With r2SCAN+rVV10, we obtain for CaPaBr₆ (C2/m) a hole effective density of states (Nv) at 300 K of 2.5e+21 cm⁻³, a ΔE to next VB (same spin) of 2.11 eV and an energy separation between the spin-up and spin-down valence-band maxima of 2.14 eV. Calculations on RbScPuCl₆ (P3̄1c) with r2SCAN+rVV10 yield a hole effective density of states (Nv) at 300 K of 1.9e+21 cm⁻³ and a ΔE to next VB (same spin) of 0.00 eV. Calculations on Rb₂Ce₂VSe₆ (C2/m) with r2SCAN+rVV10 yield a hole effective density of states (Nv) at 300 K of 1.4e+21 cm⁻³, a ΔE to next VB (same spin) of 0.00 eV and an energy separation between the spin-up and spin-down valence-band maxima of 0.81 eV. With r²SCAN, we obtain for RbBa₂PuO₆ (P2₁/c) a hole effective density of states (Nv) at 300 K of 1.5e+20 cm⁻³, a ΔE to next VB (same spin) of 0.00 eV and an energy separation between the spin-up and spin-down valence-band maxima of 0.12 eV. With r²SCAN, we obtain for SrPuO2Cl (P21/m) a hole effective density of states (Nv) at 300 K of 2.5e+21 cm⁻³ and a ΔE to next VB (same spin) of 0.00 eV. With r2SCAN+U, we obtain for CaNi₂O₄ (C2/m) a hole effective density of states (Nv) at 300 K of 6.6e+19 cm⁻³, a ΔE to next VB (same spin) of 0.23 eV and an energy separation between the spin-up and spin-down valence-band maxima of 0.88 eV. With r2SCAN+U, we obtain for Gd₂CrSbO₇ (Imma) a hole effective density of states (Nv) at 300 K of 2.9e+19 cm⁻³, a ΔE to next VB (same spin) of 0.50 eV and an energy separation between the spin-up and spin-down valence-band maxima of 1.52 eV. With r2SCAN+rVV10, we obtain for LiNpCl₅ (C2/c) a hole effective density of states (Nv) at 300 K of 2.2e+20 cm⁻³, a ΔE to next VB (same spin) of 0.00 eV and an energy separation between the spin-up and spin-down valence-band maxima of 1.07 eV.